Computed values

DFT (r2SCAN) predicts that Pd2AuIn (P4/mmm) has a total magnetic moment of 0.00 μB per formula unit.
DFT (PBEsol) predicts that Hf2AuC (P63/mmc) has a total magnetic moment of 0.00 μB per formula unit.